Calculated properties

Crystal  Space group  System  Method  Result
Sn2ZnY  P4/nmm, tetragonal  -  DFT (r2SCAN)  N(E_F) 0.39 per eV per atom
Ba7ZrB6O18  R-3, rhombohedral  N substituting for O, at (0.04, 0.15, 0.38), Wyckoff 18f  r²SCAN with HSE06 band edges  E(+1/0) - E_VBM 0.73 eV; E_CBM - E(+1/0) 5.01 eV; E(0/-1) - E_VBM 2.13 eV; E_CBM - E(0/-1) 3.62 eV
NbSiSb  P4/nmm  holes  HSE06 + SOC  Seebeck coefficient at room temperature and a carrier concentration of 1e+18 cm⁻³ -9 uV/K; Seebeck coefficient at room temperature and a carrier concentration of 1e+19 cm⁻³ -9 uV/K
Pd9Zr2La  P4/mmm, tetragonal  -  DFT (r2SCAN)  imaginary dielectric function ε_2 (interband only) at 0.5 eV 10; imaginary dielectric function ε_2 (interband only) at 0.75 eV 4.2; imaginary dielectric function ε_2 (interband only) at 1 eV 4.4; imaginary dielectric function ε_2 (interband only) at 1.25 eV 11; imaginary dielectric function ε_2 (interband only) at 1.5 eV 16; imaginary dielectric function ε_2 (interband only) at 2 eV 35